Calculated properties

Compound	Space group	Method	Cell volume (30 atoms) [Å³]	Volume per atom [Å³]
corundum-type Ta2Mg4O9	P-3c1	GGA-PBEsol	323.0	10.77